[r2SCAN] SnIrBaGe (#129): field gradient Vzz (Ge) = -2.65 ×10²¹ V/m², field gradient's asymmetry (Ge) = 0.00, quadrupole coupling size (Ge) = 12.5 MHz, highest NQR line (Ge) = 2.09 MHz
[PET-OMat-S (machine-learned potential)] AlInSc2N4 (#65), hafnium incorporated on the scandium sublattice, 1 of 8 replaced: substitution energy = -0.07 eV
[r2SCAN+SOC] MgK2B4N4H20 (#88), p-type carriers (remark: The holes are so heavy that they may hop rather than move in bands, which the calculation assumes): Seebeck coefficient at 600 K (doping 1e+18 per cm³) = 788 μV/K, Seebeck coefficient at 600 K (doping 1e+19 per cm³) = 590 μV/K, Seebeck coefficient at 600 K (doping 1e+20 per cm³) = 391 μV/K, Seebeck coefficient at 600 K (doping 1e+21 per cm³) = 190 μV/K
[mBEEF] SnMg3Se2Te2 (#123): computed band gap = 0.00 eV